formula & symmetry & theory & remark & magnetic moment [μB/formula unit] \\
\hline
UCoSb & F-43m & DFT (PBEsol) & another spin order may be lower & 1.98 \\
Ru$_2$Cr$_4$O$_{11}$ & C2/m & r2SCAN meta-GGA & another spin order may be lower & 10.00 \\
RaPb$_7$Zr$_4$Ti$_4$O$_{24}$ & Fmm2 & r²SCANh & - & 0.00 \\
Li$_2$PtGa & F$\bar{4}$3m & DFT (PBE) & - & 0.00 \\
L12 Ni$_3$Au & - & WC & another spin order may be lower & 1.61 \\
Cs$_3$CuSiPoTe$_3$ & P2$_1$2$_1$2$_1$ & HSE06 hybrid DFT & - & 0.00 \\
FeCo$_2$Pd$_6$ & C2/m & r2SCAN meta-GGA & - & 9.2 \\
lutetium oxyhydroxide & Pnma & HSE06 hybrid DFT & - & 0.00 \\
Sc$_2$CuGe & Amm2 & r2SCAN meta-GGA & - & 0.00 \\
CuTaO$_3$ & C2/m & r2SCAN meta-GGA & - & 0.00 \\
TiGeO$_4$ & P$\bar{4}$2$_1$m & HSE06 hybrid DFT & - & 0.00 \\
half-Heusler lithium zinc phosphide & - & r2SCAN meta-GGA & - & 0.00 \\
magnesium metagermanate & Pbca & r2SCAN meta-GGA & - & 0.00 \\
Pt$_3$Be$_2$Pb & P6/mmm & DFT (PBE) & - & 0.00 \\
HfV2MoO10 & Pc & r²SCAN+rVV10 & - & 0.00 \\
americium(II) iodide & P2$_1$/c & WC & - & 7.00 \\